First-principles data

Q: What does rigid-ion Morse (force field) give for ZrGeO$_4$ (space group P2$_1$/c)?
A: The cell volume V (12 atoms) is 132.2 Å³ and the volume per atom is 11.01 Å³.

Task: estimate the HSEsol+SOC result for LaHfNi$_2$Ge$_2$ (space group P$\bar{3}$m1).
Answer: cell volume V (Z = 1) 106.1 Å³

Task: estimate the DFT-r2SCAN result for ordered CaS$_{0.5}$Se$_{0.5}$ (space group P$\bar{6}$m2).
Answer: cell volume V (4 atoms) 120.0 Å³

Q: What does DFT-r2SCAN give for LaTaO4 (space group Pbcn)?
A: The cell volume V (Z = 4) is 356.6 Å³.

Q: What does BLYP give for TlAlPAs (space group Pmm2)?
A: The cell volume V is 110.9 Å³ and the number of formula units Z is 1.

Task: estimate the r2SCAN+U result for Ni$_7$Fe$_{22}$O$_{40}$ (space group P2).
Answer: cell volume V (Z = 1) 732.1 Å³

Task: estimate the MACE-MPA-0+D3(BJ) (machine-learned potential) result for MoSTe (space group Cm).
Answer: cell volume V 258.8 Å³, number of atoms in the cell 12 and volume per atom 21.57 Å³

Q: What does DFT-r2SCAN give for HfMoN$_2$ (space group P4/mmm)?
A: The cell volume V (4 atoms) is 43.33 Å³.

Q: What does DFT-r2SCAN give for LiPtGa (space group P6$_3$/mmc)?
A: The cell volume V (Z = 2) is 87.18 Å³.

Q: What does DFT (LDA) give for ordered MgPbS$_{1.5}$Se$_{0.5}$ (space group Cmm2)?
A: The cell volume V (16 atoms) is 447.4 Å³ and the volume per atom is 27.96 Å³.

Q: What does MACE-MPA-0 (machine-learned potential) give for Rh5Cu3 (space group Cmmm)?
A: The cell volume V is 216.0 Å³ and the number of atoms in the cell is 16.

Q: What does DFT-PBEsol give for ordered ZrSe$_{0.25}$S$_{0.75}$ (space group I4mm)?
A: The cell volume V (16 atoms) is 286.9 Å³.

Q: What does DFT-HSE06 give for CaO$_2$ (space group Pa$\bar{3}$)?
A: The cell volume V (Z = 4) is 159.1 Å³.

Q: What does DFT-r2SCAN give for Pd$_4$Cu$_5$Zn (space group R3m)?
A: The cell volume V (hexagonal axes, 30 atoms) is 390.9 Å³.

Q: What does r2SCAN+U give for SrCa$_{15}$LaCu$_{31}$O$_{64}$ (space group P1)?
A: The cell volume V is 1251 Å³ and the number of formula units Z is 1.

Q: What does DFT-PBEsol give for BaZrO$_3$ (space group I4/mcm)?
A: The cell volume V (20 atoms) is 291.8 Å³ and the volume per atom is 14.59 Å³.